{"compound": "Lu2S3", "space_group": "Pnma", "system": "-2% uniaxial strain along [001]", "method": "r²SCAN", "lattice parameter a [Å]": 10.49, "lattice parameter b [Å]": 3.786, "c-axis lattice parameter [Å]": 10.17, "D_calc [g cm⁻³]": 7.335, "mean nearest-neighbor separation [Å]": 2.714, "d_min(S–first shell) [Å]": 2.686, "observed": "unstrained Lu2S3 (corundum, R-3c): density = 6.26 g/cm³"}
{"compound": "Ga4N3As", "space_group": "Cm", "method": "r²SCAN", "mean atomic volume [Å³/atom]": 14}
{"compound": "VLiTe₃O₁₂", "space_group": "#3", "method": "r²SCAN", "energy above the convex hull [meV atom⁻¹]": 51, "E_coh [eV atom⁻¹]": 4.13, "D_calc [g cm⁻³]": 5.14, "formation energy with SOC [eV atom⁻¹]": -1.341}
{"compound": "CaZnGe", "space_group": "P-6m2", "method": "r²SCAN", "heat of formation [eV atom⁻¹]": -0.6}
{"compound": "tetragonal Pt₂Si(101)/tetragonal Hf₂Ge(211)", "method": "r²SCAN+rVV10", "separation work [J/m2]": 3.21, "minimum interfacial distance [Å]": 2.32, "contact potential [eV]": 1.00}
{"compound": "SrAg5", "space_group": "P6/mmm", "method": "r²SCAN", "remark": "metallic, and in good metals electrons carry most of the heat", "κe (Wiedemann–Franz, 300 K) [W m-1 K-1]": 94, "B/G": 2.94, "compressional wave velocity [km/s]": 3.57, "transverse wave speed cT [km/s]": 1.72, "average elastic wave velocity vm [km/s]": 1.94, "Debye temperature θD [K]": 207, "minimum phonon thermal conductivity [W m-1 K-1]": 0.50}
{"compound": "RbH₂PO₃", "space_group": "#14", "system": "point defect F(O), 4e (0.45, 0.51, 0.85)", "method": "r²SCAN with HSE06 band edges", "remark": "further charges may be stable", "(+/-) defect level above the top of the valence band [eV]": 4.84, "(+/-) defect level below the bottom of the conduction band [eV]": 3.26}
{"compound": "Rb2MnS2", "space_group": "Ibam", "method": "r²SCAN+rVV10 shifted to the HSE06 gap", "photon energy at which the direct absorption coefficient reaches 1 μm⁻¹ [eV]": 3.68, "calculated absorption onset relative to the band gap [eV]": 0.23, "photon energy at which the direct absorption coefficient reaches 10 μm⁻¹ [eV]": 4.05, "direct optical absorption coefficient α at λ = 589 nm [per μm]": 0.00, "ideal solar cell efficiency η (thickness L = 0.5 μm, direct absorption) [%]": 0.6}
{"compound": "manaksite (MnNaKSi₄O₁₀)", "method": "r²SCAN+U and HSE06", "frequency of the strongest IR mode [cm^-1]": 984, "IR intensity of the most intense mode [km/mol]": 1731, "IR intensity summed over all modes [km/mol]": 10714, "max. polar LO freq. [cm^-1]": 1181}
{"compound": "In₂Ca₆O", "space_group": "#225", "method": "r²SCAN", "slope of ln(magnetic moment) vs. ln(volume)": 0.72, "B [GPa]": 36.8}
{"compound": "orthorhombic Hf₃AlN(001)/trigonal CaMg₂Sb₂(0001)", "method": "r²SCAN+rVV10", "remark": "this method failed a lab check: work of separation", "separation work [J/m2]": 1.40}
{"compound": "Au₂Co₁₃", "space_group": "#2", "method": "r²SCAN", "calculated band gap [eV]": 0.0}